* tetragonal YAgTe2 in #113, temperature: 300: Boltzmann equation in PBEsol average lattice thermal conductivity at 300 K from the Boltzmann transport equation (PBEsol) 1.24 W/mK, lattice thermal conductivity along the least conductive direction at 300 K (BTE, PBEsol) 1.23 W/mK, lattice thermal conductivity anisotropy κ_max/κ_min at 300 K (PBEsol, BTE) 1.01, mean frequency-normalised phonon broadening at 300 K from Boltzmann transport with the PBEsol functional 3.53 %, relative contribution of phonon coherences to the lattice thermal conductivity at 300 K (BTE, PBEsol) 10.66 %